Calculated properties

BaSb2Se4 in P21/c, H interstitial (H_i)
functional: r²SCAN+rVV10 with HSE06 band edges
E(+1/−1) - E_VBM: 1.00 eV
E_CBM - E(+1/−1): 0.65 eV

Ba2DySbO6 in Fm-3m, K on Ba's site
functional: DD-RSH-CAM
remark: further charges may be stable; 4f levels left out
E(+1/0) - E_VBM: 1.16 eV
E_CBM - E(+1/0): 5.91 eV
E(0/−1) - E_VBM: 1.21 eV
E_CBM - E(0/−1): 5.86 eV

lead tetraborate in Pmn21, Cl atom occupying an O lattice site (Cl_O), Wyckoff position 2a (0, 0.76, 0.39)
functional: r²SCAN with HSE06 band edges
remark: further charges may be stable
E(+1/0) - E_VBM: 5.17 eV
E_CBM - E(+1/0): 0.46 eV

TiSnO4 in I41md, N atom occupying an O lattice site (N_O), crystallographic site 8b, atomic coordinates (0, 0.2, 0.24)
functional: r²SCAN with HSE06 band edges
E(0/−1) - E_VBM: 1.61 eV
E_CBM - E(0/−1): 1.82 eV

CuPt-ordered Ga2AsP in R3m, As on Ga's site, site 3a at 0 0 0
functional: HSE06
E(+2/+1) - E_VBM: 0.75 eV
E_CBM - E(+2/+1): 1.10 eV
E(+1/0) - E_VBM: 1.08 eV
E_CBM - E(+1/0): 0.78 eV

Ag4CdSi2S7 in Cc, vacant Si site (Va_Si), Wyckoff position 4a (0.14, 0.19, 0.72)
functional: r²SCAN with HSE06 band edges
E(+1/0) - E_VBM: 0.47 eV
E_CBM - E(+1/0): 1.91 eV

AgMgGaSe3 in Cm, Ga vacancy
functional: r²SCAN+rVV10 with HSE06 band edges
remark: further charges may be stable
E(+1/−1) - E_VBM: 0.24 eV
E_CBM - E(+1/−1): 1.06 eV

Tl2HfSe3 in P21/m, N on Se's site, site 2e at 0.69 0.25 0.01
functional: HSE06
E(0/−1) - E_VBM: 0.00 eV
E_CBM - E(0/−1): 1.02 eV

Mg2AsN3 in Cmc21, Mo atom occupying an As lattice site (Mo_As)
functional: DD-RSH-CAM
E(+1/0) - E_VBM: 2.62 eV
E_CBM - E(+1/0): 2.33 eV
E(0/−1) - E_VBM: 4.43 eV
E_CBM - E(0/−1): 0.52 eV

monoclinic tungsten trioxide in P21/c, Cu interstitial (Cu_i)
functional: HSE06
E(+3/+2) - E_VBM: 0.43 eV
E_CBM - E(+3/+2): 2.47 eV
E(+2/+1) - E_VBM: 2.45 eV
E_CBM - E(+2/+1): 0.45 eV
E(+1/0) - E_VBM: 2.90 eV
E_CBM - E(+1/0): 0.00 eV

zincblende GaAs in F-43m, Br-on-As substitution
functional: DD-RSH-CAM
remark: further charges may be stable
E(+2/+1) - E_VBM: 1.42 eV
E_CBM - E(+2/+1): 0.11 eV

amorphous La2O3, Ir on La's site, mean over sites
functional: HSE06
remark: this method failed its lab check; a learned potential made the glass
E(+2/+1) - E_VBM: 1.91 eV
E_CBM - E(+2/+1): 2.90 eV
E(+1/0) - E_VBM: 2.01 eV
E_CBM - E(+1/0): 2.81 eV
E(0/−1) - E_VBM: 2.55 eV
E_CBM - E(0/−1): 2.26 eV